Computed values

At the HSE06 level, Co$_2$AsO$_4$Cl [P2$_1$/m] shows a maximum absolute local magnetic moment on Co (atomic-sphere integration) of 2.61 μB.
According to HSE06, LiCoAsO4 [P21/m, #11] has a maximum absolute local magnetic moment on Co (atomic-sphere integration) of 2.63 μB.
At the HSE06 level, RbCoRhCl6 [C2] shows a maximum absolute local magnetic moment on Co (atomic-sphere integration) of 2.69 μB.
At the HSE06 level, VK$_2$Br$_2$Cl$_4$ [I4/m] shows a maximum absolute local magnetic moment on V (atomic-sphere integration) of 0.96 μB.
According to HSE06, BiFr$_2$F$_6$ [P$\bar{3}$m1] has a maximum absolute local magnetic moment on Bi (atomic-sphere integration) of 0.15 μB and a maximum absolute local magnetic moment on F (atomic-sphere integration) of 0.12 μB.
At the HSE06 level, BaCoO2 [P3121] shows a maximum absolute local magnetic moment on Co (atomic-sphere integration) of 2.40 μB.
According to HSE06, Tl2CrF5 [P4/mmm] has a maximum absolute local magnetic moment on Cr (atomic-sphere integration) of 2.41 μB.
At the HSE06 level, VW4O12 [Fmmm] shows a maximum absolute local magnetic moment on V (atomic-sphere integration) of 1.84 μB and a maximum absolute local magnetic moment on W (atomic-sphere integration) of 0.48 μB.
At the HSE06 level, CrP$_2$O$_7$ [P$\bar{1}$] shows a maximum absolute local magnetic moment on Cr (atomic-sphere integration) of 2.41 μB.
At the HSE06 level, Fe$_5$SrBa$_4$O$_{15}$ [P4/mmm] shows a maximum absolute local magnetic moment on Fe (atomic-sphere integration) of 3.69 μB.
At the HSE06 level, Ra2NbMoO6 [Fm-3m] shows a maximum absolute local magnetic moment on Mo (atomic-sphere integration) of 1.66 μB.
According to HSE06, vacancy-ordered double perovskite NbCs$_2$Cl$_6$ has a maximum absolute local magnetic moment on Nb (atomic-sphere integration) of 0.64 μB.